Simulation summary

At the HSE06 level, Ag4Au2Ga3Al3O12 (space group C2/m) shows a calculated band gap of 2.37 eV.

According to HSE06+D3, dimorphite (As4S3) (space group Pnma) has a calculated band gap of 2.50 eV.

At the PBEsol level, Hf2W2N3 (space group Imm2) (-2% biaxial strain in the (010) plane) shows a calculated band gap of 0.00 eV.

According to HSE06, Mg3ZnV8O16 (space group C2) has a calculated band gap of 2.79 eV.

According to r²SCAN, Ca2MgIr4Ge3 (space group P-4m2) has a calculated band gap of 0.00 eV.

At the HSE06 level, CaVBr4 (space group C2/m) shows a calculated band gap of 4.09 eV.

At the HSEsol level, Mg3InLa2PtLi (space group Cm) shows a calculated band gap of 0.00 eV.

According to r²SCAN, TaTiIr2Rh2Zn2 (space group P-4m2) (2 + 2 superlattice) has a calculated band gap of 0.00 eV.

According to HSE06, Zn4AuCu (space group P4/mmm) has a calculated band gap of 0.00 eV.

According to HSE06, Ba2TeBr2F (space group Ibam) has a calculated band gap of 0.00 eV.

At the HSE06 level, ScGaB2O6 (space group R-3) shows a calculated band gap of 6.50 eV.

According to HSE06, Cs2HfF6 (space group P-3m1) has a calculated band gap of 9.37 eV.

According to GAM, α-ThSi2-type LaSi2 (space group I41/amd) (remark: doubtful: it relaxed to a cell whose proportions differ from the given one's by over 8%) has a calculated band gap of 0.00 eV. In the lab, it shows a band gap of 0 eV (tetragonal, a metal, no gap).

According to HSE06, C13H15BrNO5Re (space group P-1) has a calculated band gap of 3.85 eV.

According to PBEsol, La2CoNiO6 (space group R-3) has a calculated band gap of 0.00 eV.

According to HSE06, ordered Mo0.5W1.5Nb (space group P4/mmm) has a calculated band gap of 0.00 eV.